Computed values

DFT-r2SCAN gives the Fe-Pt-Au compound Fe₂PtAu (Pmmm, #47) an average Bader volume of Fe of 10.7 Å^3, an average Bader volume of Pt of 17.9 Å^3 and an average Bader volume of Au of 18.6 Å^3.